First-principles data

When amorphous SiO2/HfO2 with an oxide layer of 50% Al and 50% Ce is calculated with r2SCAN (remark: a learned potential made the glass), the ΔVt is -0.277 V, the extra thickness is 2.47 Å and the (E − E_crystalline oxide) per cation is 0.440 eV.
We ran r2SCAN on the amorphous SiO2/HfO2 interface modified by an oxide layer of 50 at.% Ga and 50 at.% Sc on a cation basis (remark: a learned potential made the glass) and found that its ΔVt is -0.052 V, its extra thickness is 2.08 Å and its (E − E_crystalline oxide) per cation is 0.263 eV.
We ran r2SCAN on the amorphous-SiO2/mostly crystalline HfO2 interface with an oxide layer of Mo and Te in a 75:25 ratio (remark: a learned potential made the glass) and found that its ΔVt is -0.479 V and its extra thickness is 4.322 Å.